Computed values

CaSc2ZrO6 [R3] was studied in hybrid DFT (HSE06), where its calculated least direct gap equals 6.19 eV and its calculated band gap with spin-orbit coupling equals 6.12 eV.
rock-salt TlBr [Fm-3m] was studied in DFT (r2SCAN), where its calculated least direct gap equals 2.51 eV. Experiment gives TlBr (Pm-3m) a smallest direct gap of 3.02 eV.
MgSO3 [P21/c] was studied in hybrid DFT (HSE06), where its calculated least direct gap equals 6.44 eV and its calculated band gap with spin-orbit coupling equals 6.44 eV.
OsAl2 [I4/mmm] was studied in hybrid DFT (HSE06), where its calculated least direct gap equals 2.08 eV, its calculated band gap with spin-orbit coupling equals 1.05 eV and its calculated least direct gap with spin-orbit coupling equals 2.07 eV.
(NH4)2InF5 [C2/c] was studied in hybrid DFT (HSE06), where its calculated least direct gap equals 7.46 eV and its calculated band gap with spin-orbit coupling equals 7.27 eV.
Within hybrid DFT (HSE06), MgB6H5 [Imma] is found to have a calculated least direct gap of 3.96 eV.
Within DFT (r2SCAN), dibismuth tetroxide [C2/c] is found to have a calculated least direct gap of 1.75 eV. In the lab, it shows an optical gap of 2.0 eV (monoclinic, powder, UV-Vis diffuse reflectance).
Within hybrid DFT (HSE06), Cs2CrPu3O12 [R-3m] is found to have a calculated least direct gap of 1.90 eV.
Bi6MgO7(PO4)2 [C2] was studied in hybrid DFT (HSE06), where its calculated least direct gap equals 4.20 eV, its calculated band gap with spin-orbit coupling equals 3.81 eV and its calculated least direct gap with spin-orbit coupling equals 3.81 eV.
Within hybrid DFT (HSE06), Ba2CuSeO6 [I4/mmm] is found to have a calculated least direct gap of 2.11 eV, a density of 6.70 g/cm³ and an energy above competing phases of 152 meV/atom.
La2FePtO6 [P-1] was studied in r²SCAN+U, where its calculated least direct gap equals 1.55 eV and its calculated band gap with spin-orbit coupling equals 1.56 eV.
RbH2Cl3 [C2/c] was studied in hybrid DFT (HSE06), where its calculated least direct gap equals 6.79 eV and its calculated band gap with spin-orbit coupling equals 6.78 eV.
Li4MnSi2O7 [Cc] was studied in hybrid DFT (HSE06), where its calculated least direct gap equals 5.15 eV.
CuNi2SbO6 [R3] was studied in r²SCAN+U, where its calculated least direct gap equals 0.71 eV and its calculated band gap with spin-orbit coupling equals 0.66 eV.
Within hybrid DFT (HSE06), KCr3(SO4)2(OH)6 [R-3m] is found to have a calculated least direct gap of 4.50 eV.
Within BEEF-vdW, linnaeite (cobalt(II,III) sulfide) is found to have a calculated least direct gap of 0.17 eV.